DFT results

GW (G₀W₀@r²SCAN) gives pyrite-type GeN2 (Pa-3) a calculated band gap of 3.97 eV. HSE12s+SOC gives YPd$_{2}$Zn$_{3}$ (P6/mmm, no. 191) a calculated band gap of 0.00 eV. HSE06 predicts that EuPd2As2 (I4/mmm) has a calculated band gap of 0.00 eV. HSE06 gives BaSrZrTaO$_{6}$ (P4/nmm, no. 129) (+2.25% shear strain between [001] and [110]) a calculated band gap of 0.00 eV. HSE06 gives SrClBr (R$\bar{3}$m, no. 166) (-1% biaxial strain in the (11-20) plane) a calculated band gap of 5.87 eV. HSE06 gives CdTiTa (P4/nmm, no. 129) a calculated band gap of 0.00 eV. HSE06 predicts that C$_{8}$H$_{11}$FeO$_{5}$ (P2$_{1}$/m, no. 11) has a calculated band gap of 3.64 eV. r²SCAN+rVV10 predicts that K$_{2}$LiLaBr$_{6}$ (P2$_{1}$/c, no. 14) has a calculated band gap of 4.57 eV. GLLB-SC predicts that SrPbSn2O6 (R3) (+1.6% uniaxial strain along [0001]) has a calculated band gap of 4.45 eV. r²SCAN predicts that CoIn$_{6}$ (P4/mmm, no. 123) (-1% uniaxial strain along [100]) has a calculated band gap of 0.00 eV. HSE06 predicts that Zr$_{6}$PdTe$_{2}$(10$\bar{1}$0) surface (P$\bar{6}$2m, no. 189) (20.0 Å film) has a calculated band gap of 0.00 eV. HSE06 predicts that Tl$_{3}$Al$_{7}$S$_{12}$ (P2$_{1}$, no. 4) has a calculated band gap of 3.50 eV. GW (G₀W₀@r²SCAN) gives the (100) surface of CaAl2Se4 (I422) (7.4 Å film) a calculated band gap of 5.04 eV. evGW@r²SCAN predicts that potassium sodium niobate (P4/mmm, no. 123) (1 + 1 superlattice) (remark: doubtful: differences from other cells or methods may come from unequal k-meshes, smearings or other settings) has a calculated band gap of 3.16 eV. HSE06 gives indium oxide (C2/m, no. 12) (-1.5% biaxial strain in the (001) plane) a calculated band gap of 2.19 eV. Experiment gives unstrained In2O3 (Ia-3) a band gap of 2.6 eV. SCAN gives In2GaAlSb4 (Amm2) (+0.5% biaxial strain in the (001) plane) a calculated band gap of 0.00 eV. HSE06 gives CsSbSe2 (P21/c) a calculated band gap of 1.92 eV. HSE06 gives Na$_{2}$Cd$_{3}$(P$_{2}$O$_{7}$)$_{2}$ (P$\bar{1}$, no. 2) a calculated band gap of 5.13 eV. HSE06 predicts that NdSmGeI2 (P3m1) (remark: 4f levels left out) has a calculated band gap of 0.40 eV. HSE06 predicts that Zn2LaAs2 (P-3m1) has a calculated band gap of 0.00 eV. HSE06 predicts that Ba$_{4}$AsSbBr$_{2}$ (P2/m, no. 10) has a calculated band gap of 1.57 eV. r²SCAN predicts that Fe$_{2}$MoSi (P4/mmm, no. 123) has a calculated band gap of 0.00 eV. r²SCAN predicts that VCuSi$_{2}$ (I4/mmm, no. 139) has a calculated band gap of 0.00 eV. HSE06 predicts that Sr$_{2}$FeAs$_{2}$O$_{6}$ (C2/m, no. 12) has a calculated band gap of 3.26 eV.